First-principles data

CsLi2N3H6 (space group Cmcm, No. 63), mobile holes (h⁺) / HSE06 with spin–orbit coupling / max. power factor/τ (T = 300 K): 7.6 ×10¹⁰ W/(m K² s) / max. power factor/τ (T = 600 K): 15 ×10¹⁰ W/(m K² s) / max. power factor/τ (T = 900 K): 20 ×10¹⁰ W/(m K² s)
GaLaBaO4 (space group P212121, No. 19), mobile holes (h⁺) / r2SCAN with spin–orbit coupling / max. power factor/τ (T = 300 K): 11 ×10¹⁰ W/(m K² s) / max. power factor/τ (T = 600 K): 17 ×10¹⁰ W/(m K² s) / max. power factor/τ (T = 900 K): 19 ×10¹⁰ W/(m K² s)
TiCaTeO6 (space group P312, No. 149), conduction electrons / r2SCAN with spin–orbit coupling / max. power factor/τ (T = 300 K): 4.9 ×10¹⁰ W/(m K² s) / max. power factor/τ (T = 600 K): 13 ×10¹⁰ W/(m K² s) / max. power factor/τ (T = 900 K): 18 ×10¹⁰ W/(m K² s)
LiSr3TaO6 (space group R-3c), electrons / r2SCAN with spin–orbit coupling / max. power factor/τ (T = 300 K): 17 ×10¹⁰ W/(m K² s) / max. power factor/τ (T = 600 K): 29 ×10¹⁰ W/(m K² s) / max. power factor/τ (T = 900 K): 32 ×10¹⁰ W/(m K² s)
cubic SrSnO3 (space group Pm-3m), holes / HSE06 with spin–orbit coupling / max. power factor/τ (T = 300 K): 31 ×10¹⁰ W/(m K² s) / max. power factor/τ (T = 600 K): 61 ×10¹⁰ W/(m K² s) / max. power factor/τ (T = 900 K): 83 ×10¹⁰ W/(m K² s)
weberite-type TaY3O7 (space group C2221, No. 20), conduction electrons / HSE06 with spin–orbit coupling / max. power factor/τ (T = 300 K): 8.5 ×10¹⁰ W/(m K² s) / max. power factor/τ (T = 600 K): 18 ×10¹⁰ W/(m K² s) / max. power factor/τ (T = 900 K): 24 ×10¹⁰ W/(m K² s)
La2LiHO3 (space group Immm, No. 71), conduction electrons / HSE06 with spin–orbit coupling / max. power factor/τ (T = 300 K): 7.2 ×10¹⁰ W/(m K² s) / max. power factor/τ (T = 600 K): 17 ×10¹⁰ W/(m K² s) / max. power factor/τ (T = 900 K): 26 ×10¹⁰ W/(m K² s)
CuIn5Se4S4 (space group P-42m), holes / HSE06 with spin–orbit coupling / max. power factor/τ (T = 600 K): 22 ×10¹⁰ W/(m K² s) / max. power factor/τ (T = 900 K): 24 ×10¹⁰ W/(m K² s)
ZrLa2O5 (space group Pnma, No. 62), conduction electrons / r2SCAN with spin–orbit coupling / max. power factor/τ (T = 300 K): 12 ×10¹⁰ W/(m K² s) / max. power factor/τ (T = 600 K): 21 ×10¹⁰ W/(m K² s) / max. power factor/τ (T = 900 K): 24 ×10¹⁰ W/(m K² s)
Sn7TiO16 (space group Immm, No. 71), conduction electrons / HSE06 with spin–orbit coupling / max. power factor/τ (Seebeck magnitude ≥ 100 μV/K, T = 300 K): 2.1 ×10¹⁰ W/(m K² s) / max. power factor/τ (Seebeck magnitude ≥ 100 μV/K, T = 600 K): 7.1 ×10¹⁰ W/(m K² s)
alpha-AlAsO4, conduction electrons / HSE06 with spin–orbit coupling / max. power factor/τ (T = 300 K): 2.9 ×10¹⁰ W/(m K² s) / max. power factor/τ (T = 600 K): 8.1 ×10¹⁰ W/(m K² s) / max. power factor/τ (T = 900 K): 14 ×10¹⁰ W/(m K² s)
RuTaSb (space group F-43m, No. 216), mobile holes (h⁺) / HSE06 with spin–orbit coupling / max. power factor/τ (T = 300 K): 23 ×10¹⁰ W/(m K² s) / max. power factor/τ (T = 600 K): 71 ×10¹⁰ W/(m K² s) / max. power factor/τ (T = 900 K): 120 ×10¹⁰ W/(m K² s)
WLa2N4 (space group Fddd, No. 70), mobile holes (h⁺) / r2SCAN with spin–orbit coupling / max. power factor/τ (T = 300 K): 20 ×10¹⁰ W/(m K² s) / max. power factor/τ (T = 600 K): 37 ×10¹⁰ W/(m K² s) / max. power factor/τ (T = 900 K): 43 ×10¹⁰ W/(m K² s)
Ca8SrSb6 (space group R-3, No. 148), conduction electrons / r2SCAN with spin–orbit coupling / max. power factor/τ (T = 300 K): 15 ×10¹⁰ W/(m K² s) / max. power factor/τ (T = 600 K): 28 ×10¹⁰ W/(m K² s) / max. power factor/τ (T = 900 K): 37 ×10¹⁰ W/(m K² s)
triclinic NbBiO4, conduction electrons / HSE06 with spin–orbit coupling / max. power factor/τ (T = 300 K): 13 ×10¹⁰ W/(m K² s) / max. power factor/τ (T = 600 K): 17 ×10¹⁰ W/(m K² s) / max. power factor/τ (T = 900 K): 19 ×10¹⁰ W/(m K² s)
V2WO8 (space group Cm), holes / HSE06 with spin–orbit coupling / max. power factor/τ (T = 300 K): 9.4 ×10¹⁰ W/(m K² s) / max. power factor/τ (T = 600 K): 28 ×10¹⁰ W/(m K² s) / max. power factor/τ (T = 900 K): 44 ×10¹⁰ W/(m K² s)
NbTiSbO6 (space group P-1, No. 2), mobile holes (h⁺) / HSE06 with spin–orbit coupling / max. power factor/τ (T = 300 K): 8.0 ×10¹⁰ W/(m K² s) / max. power factor/τ (T = 600 K): 16 ×10¹⁰ W/(m K² s) / max. power factor/τ (T = 900 K): 20 ×10¹⁰ W/(m K² s)
MgS (space group R3m), holes / HSE06 with spin–orbit coupling / max. power factor/τ (T = 300 K): 13 ×10¹⁰ W/(m K² s) / max. power factor/τ (T = 900 K): 54 ×10¹⁰ W/(m K² s)
Rb2SrP2O7 (space group C2/c), holes / HSE06 with spin–orbit coupling (remark: The holes are so heavy that they may hop rather than move in bands, which the calculation assumes) / max. power factor/τ (T = 300 K): 7.6 ×10¹⁰ W/(m K² s) / max. power factor/τ (T = 600 K): 11 ×10¹⁰ W/(m K² s) / max. power factor/τ (T = 900 K): 10 ×10¹⁰ W/(m K² s)
thortveitite-type V2Cd2O7, conduction electrons / HSE06 with spin–orbit coupling / max. power factor/τ (Seebeck magnitude ≥ 100 μV/K, T = 300 K): 12 ×10¹⁰ W/(m K² s)
Ba2MgP2 (space group Cmc21), holes / r2SCAN with spin–orbit coupling / max. power factor/τ (T = 300 K): 5.6 ×10¹⁰ W/(m K² s) / max. power factor/τ (T = 600 K): 16 ×10¹⁰ W/(m K² s) / max. power factor/τ (T = 900 K): 24 ×10¹⁰ W/(m K² s)
gray tin (Sn), conduction electrons / HSE06 with spin–orbit coupling / max. power factor/τ (T = 300 K): 14 ×10¹⁰ W/(m K² s) / max. power factor/τ (T = 600 K): 38 ×10¹⁰ W/(m K² s) / max. power factor/τ (T = 900 K): 67 ×10¹⁰ W/(m K² s)
Bi2O3 (space group Pbcn, No. 60), mobile holes (h⁺) / HSE06 with spin–orbit coupling / max. power factor/τ (T = 300 K): 13 ×10¹⁰ W/(m K² s) / max. power factor/τ (T = 600 K): 24 ×10¹⁰ W/(m K² s) / max. power factor/τ (T = 900 K): 30 ×10¹⁰ W/(m K² s)
Ca3AsBr3 (space group Pm-3m, No. 221), conduction electrons / r2SCAN with spin–orbit coupling / max. power factor/τ (T = 300 K): 11 ×10¹⁰ W/(m K² s) / max. power factor/τ (T = 600 K): 33 ×10¹⁰ W/(m K² s) / max. power factor/τ (T = 900 K): 59 ×10¹⁰ W/(m K² s)
MgCaGe (space group P-62m, No. 189), mobile holes (h⁺) / HSE06 with spin–orbit coupling / max. power factor/τ (Seebeck magnitude ≥ 100 μV/K, T = 300 K): 3.5 ×10¹⁰ W/(m K² s) / max. power factor/τ (Seebeck magnitude ≥ 100 μV/K, T = 600 K): 15 ×10¹⁰ W/(m K² s) / max. power factor/τ (Seebeck magnitude ≥ 100 μV/K, T = 900 K): 38 ×10¹⁰ W/(m K² s)
Bi3TeO9B (space group P63, No. 173), mobile holes (h⁺) / HSE06 with spin–orbit coupling / max. power factor/τ (T = 300 K): 9.8 ×10¹⁰ W/(m K² s) / max. power factor/τ (T = 600 K): 18 ×10¹⁰ W/(m K² s) / max. power factor/τ (T = 900 K): 22 ×10¹⁰ W/(m K² s)
Sn3Mg5K2 (space group I4/mmm, No. 139), mobile holes (h⁺) / r2SCAN with spin–orbit coupling (remark: The undoped crystal's own electrons and holes change the coefficient by 10 μV/K or more up to 10²¹ per cm³ at 300 K, up to 10²¹ at 600 K and up to 10²¹ at 900 K, and the second set's often at heavier doping and lower temperature too. Those values, of which some even have their sign reversed, hang on the overlap, and on giving electrons and holes the same relaxation time. r2SCAN can close a real gap. HSE06 gives these bands no gap) / max. power factor/τ (T = 300 K): 2.7 ×10¹⁰ W/(m K² s) / max. power factor/τ (T = 600 K): 4.3 ×10¹⁰ W/(m K² s) / max. power factor/τ (T = 900 K): 4.4 ×10¹⁰ W/(m K² s)
BiAgTe2 (space group R-3m, No. 166), conduction electrons / r2SCAN with spin–orbit coupling (remark: The undoped crystal's own electrons and holes change the coefficient by 10 μV/K or more up to 10²⁰ per cm³ at 300 K, up to 10²⁰ at 600 K and up to 10²⁰ at 900 K, and the second set's often at heavier doping and lower temperature too. Those values, of which some even have their sign reversed, hang on the overlap, and on giving electrons and holes the same relaxation time. r2SCAN can close a real gap. HSE06 gives these bands a gap of 0.15 eV) / max. power factor/τ (T = 300 K): 18 ×10¹⁰ W/(m K² s) / max. power factor/τ (T = 600 K): 58 ×10¹⁰ W/(m K² s) / max. power factor/τ (T = 900 K): 100 ×10¹⁰ W/(m K² s)
TiNb2O7 (space group Cm), electrons / r2SCAN with spin–orbit coupling / max. power factor/τ (T = 300 K): 5.2 ×10¹⁰ W/(m K² s) / max. power factor/τ (T = 600 K): 10 ×10¹⁰ W/(m K² s) / max. power factor/τ (T = 900 K): 14 ×10¹⁰ W/(m K² s)
GaAlS3 (space group Cc), holes / r2SCAN with spin–orbit coupling / max. power factor/τ (T = 300 K): 13 ×10¹⁰ W/(m K² s) / max. power factor/τ (T = 600 K): 26 ×10¹⁰ W/(m K² s) / max. power factor/τ (T = 900 K): 33 ×10¹⁰ W/(m K² s)
InSe3 (space group P1, No. 1), mobile holes (h⁺) / r2SCAN with spin–orbit coupling (remark: The undoped crystal's own electrons and holes change the coefficient by 10 μV/K or more up to 10¹⁹ per cm³ at 900 K, and the second set's often at heavier doping and lower temperature too. Those values, of which some even have their sign reversed, hang on the gap, and on giving electrons and holes the same relaxation time. r2SCAN usually makes a gap too narrow. HSE06 gives these bands a gap of 1.38 eV) / max. power factor/τ (T = 300 K): 13 ×10¹⁰ W/(m K² s) / max. power factor/τ (T = 600 K): 20 ×10¹⁰ W/(m K² s) / max. power factor/τ (T = 900 K): 23 ×10¹⁰ W/(m K² s)
Ga2Mg2Se2S3 (space group P-3m1, No. 164), conduction electrons / r2SCAN with spin–orbit coupling / max. power factor/τ (T = 300 K): 7.3 ×10¹⁰ W/(m K² s) / max. power factor/τ (T = 600 K): 23 ×10¹⁰ W/(m K² s) / max. power factor/τ (T = 900 K): 42 ×10¹⁰ W/(m K² s)